DFT results

compound & symmetry & method & result \\
\hline
YbTe & Fm-3m & B3LYP & unit cell volume 274.2 Å³; number of atoms in the cell 8; volume per atom 34.28 Å³ \\
orthorhombic Pd2ZrMg & Cmmm & DFT-r2SCAN & unit cell volume (Z = 4) 276.3 Å³ \\
monoclinic Ru2Sm3Ge4 & C2/m & DFT-r2SCAN & unit cell volume 370.8 Å³; number of atoms in the cell 18 \\
rhombohedral ZnGeS2 & R3m & rev-vdW-DF2 & unit cell volume (hexagonal axes, Z = 3) 251.8 Å³ \\
orthorhombic CdTlBr3 & Pnma & r²SCAN+rVV10 & unit cell volume 588.8 Å³; number of formula units Z 4 \\
monoclinic AlRb6Sb3 & P2_1/m & r²SCAN+rVV10 & unit cell volume (Z = 2) 793.8 Å³ \\
tetragonal SnPbLa2O6 & P4/mmm & MACE-MPA-0 (machine-learned potential) & unit cell volume 156.4 Å³; number of formula units Z 1 \\
O3-CrKO2 & - & r²SCAN+U & unit cell volume (hexagonal axes) 144.4 Å³; number of formula units Z 3 \\
monoclinic Bi4Mg2SrBa2 & C2/m & r²SCAN+rVV10 & unit cell volume (18 atoms) 637.2 Å³ \\
hexagonal RhOs3 & P-6m2 & DFT-r2SCAN & unit cell volume 55.84 Å³; number of formula units Z 1 \\
monoclinic NbAlO4 & P2/c & DFT-r2SCAN & unit cell volume 120.4 Å³; number of formula units Z 2 \\
calcite-type AlBO3 & - & r²SCAN+rVV10 & unit cell volume (hexagonal axes, Z = 6) 236.1 Å³ \\
ZrTiN2 & P4/mmm & PET-OMAD-S (machine-learned potential) & unit cell volume 42.61 Å³; number of formula units Z 1; volume per atom 10.65 Å³ \\
Cs2TeI6 & Fm-3m & DFT-PBEsol & unit cell volume (36 atoms) 1562 Å³ \\
monoclinic WTaS4 & Pm & rev-vdW-DF2 & unit cell volume 110.8 Å³; number of formula units Z 1; volume per atom 18.46 Å³ \\
β-B2O3 & Cmc21 & PBE0 & unit cell volume 148.6 Å³; number of formula units Z 4 \\
orthorhombic AlLiF4 & Pnc2 & DFT-HSE06 & unit cell volume (12 atoms) 116.6 Å³; volume per atom 9.720 Å³ \\
orthorhombic Al2InAs3 & Cmc2_1 & r²SCAN+rVV10 & unit cell volume (Z = 4) 583.7 Å³ \\
high quartz (SiO2) & - & Vashishta (force field) & unit cell volume 120.0 Å³; number of formula units Z 3 \\
tetragonal SnFeRuZr & P4/nmm & SevenNet-l3i5 (machine-learned potential) & unit cell volume 131.8 Å³; number of formula units Z 2 \\
monoclinic InHf2Mg & C2/m & PET-OMAD-S (machine-learned potential) & unit cell volume (8 atoms) 165.6 Å³; volume per atom 20.70 Å³ \\
rhombohedral LiCs5SbAs & R3m & DFT-r2SCAN & unit cell volume (hexagonal axes) 1056 Å³; number of formula units Z 3 \\
Cd2MoC2 & Imm2 & MACE-MPA-0 (machine-learned potential) & unit cell volume (10 atoms) 186.6 Å³; volume per atom 18.66 Å³ \\
KRbZrClI3Br2 & P1 & DFT-HSE06 & unit cell volume (Z = 1) 364.8 Å³; volume per atom 40.54 Å³ \\